Q: What does SevenNet-l3i5 (machine-learned potential) give for As3 Hf8 Ni4 P1 (space group Cm, monoclinic)?
A: The volume of the conventional unit cell is 546.4 Å³, the number of formula units Z is 2 and the volume per atom is 17.07 Å³.

Q: What does rMS-RPBEl give for Mg4GaSn (space group P4/mmm)?
A: The unit cell volume (Z = 1) is 149.4 Å³.

Task: estimate the r²SCAN result for wurtzite MgTe (space group P63mc).
Answer: unit-cell volume (Z = 2) 134.9 Å³

Task: estimate the PET-OMAD-S (machine-learned potential) result for Ga1 N4 Y3 (space group Pm, monoclinic).
Answer: conventional cell volume 124.8 Å³ and number of formula units Z 1